* Ba6Nb2O11 (P1): DFT (r2SCAN) α_e 5.61, ⟨ħω_LO⟩ 55 meV
* orthorhombic MgScO(BO3) (Pmc21, orthorhombic): DFT (r2SCAN) α_e 4.67, conduction-band polaron binding energy 380 meV, ⟨ħω_LO⟩ 76 meV
* tetragonal strontium tin oxide Sr2SnO4 (P42/ncm, tetragonal): DFT (r2SCAN) α_e 2.04, conduction-band polaron binding energy 120 meV, electron polaron effective mass 0.59 m_0, hole Fröhlich parameter α_h 5.05, hole polaron binding energy 312 meV, ⟨ħω_LO⟩ 57 meV
* Ag2ZrTeO6 (R-3): DFT (r2SCAN) α_e 1.37, conduction-band polaron binding energy 96 meV, electron polaron effective mass 0.45 m_0, hole Fröhlich parameter α_h 3.97, hole polaron binding energy 287 meV, ⟨ħω_LO⟩ 69 meV
* monoclinic magnesium mercury sulfide MgHgS2 (Cm, monoclinic): DFT (r2SCAN) α_e 0.994, conduction-band polaron binding energy 27 meV, electron polaron effective mass 0.24 m_0, hole Fröhlich parameter α_h 2.04, hole polaron binding energy 58 meV, hole polaron effective mass 1.2 m_0
* orthorhombic La2Ti2O7 (Cmc21, orthorhombic): DFT (r2SCAN) α_e 4.03, conduction-band polaron binding energy 274 meV, ⟨ħω_LO⟩ 66 meV
* LiErW2O8 (P2/c): DFT (r2SCAN) α_e 7.89, hole Fröhlich parameter α_h 6.43, ⟨ħω_LO⟩ 50 meV
* monoclinic lithium barium tantalum nitride Li3Ba2TaN4 (C2/c, monoclinic): DFT (r2SCAN) α_e 2.62, conduction-band polaron binding energy 113 meV, electron polaron effective mass 1.8 m_0, hole Fröhlich parameter α_h 4.10, hole polaron binding energy 184 meV, ⟨ħω_LO⟩ 42 meV
* trigonal copper scandium gallium oxide Cu2ScGaO4 (P-3m1, trigonal): DFT (r2SCAN) α_e 0.909, conduction-band polaron binding energy 63 meV, electron polaron effective mass 0.59 m_0, hole Fröhlich parameter α_h 2.73, hole polaron binding energy 195 meV, ⟨ħω_LO⟩ 68 meV
* tetragonal Ca2SiB2O7 (P-421m, tetragonal): DFT (r2SCAN) α_e 2.20, conduction-band polaron binding energy 198 meV, electron polaron effective mass 0.93 m_0, ⟨ħω_LO⟩ 88 meV
* SrCaO2 (R-3m): DFT (r2SCAN) α_e 2.44, conduction-band polaron binding energy 160 meV, electron polaron effective mass 0.92 m_0, hole Fröhlich parameter α_h 4.05, hole polaron binding energy 273 meV, hole polaron effective mass 3.9 m_0
* Ag2GaAlO4 (I-4): DFT (r2SCAN) α_e 1.46, conduction-band polaron binding energy 65 meV, electron polaron effective mass 0.39 m_0, hole Fröhlich parameter α_h 5.67, ⟨ħω_LO⟩ 44 meV
* trigonal cadmium zinc selenide CdZn4Se5 (P3m1, trigonal): DFT (r2SCAN) α_e 0.401, conduction-band polaron binding energy 12 meV, electron polaron effective mass 0.14 m_0, ⟨ħω_LO⟩ 29 meV
* SmCuO2 (R-3m): DFT (r2SCAN) α_e 1.79, conduction-band polaron binding energy 88 meV, electron polaron effective mass 0.92 m_0, ⟨ħω_LO⟩ 48 meV